Computed values

Compound & Symmetry & System & Method & Result \\
\hline
Al4AsS3 & I4/mmm, #139 & +2.4% uniaxial strain along [001] & CHGNet 0.3.0 (machine-learned potential) & minimum optical phonon frequency ω_min at the Γ point (imaginary modes negative) -502.5 cm^-1 \\
GaCuKBO4 & I-4, #82 & - & r2SCAN & density 4.769 g/cc; average nearest-neighbor distance 1.759 Å; cell parameter a 5.019 Å; lattice constant c 6.834 Å; mean bond length between the K site and its 4 nearest neighbours 2.516 Å \\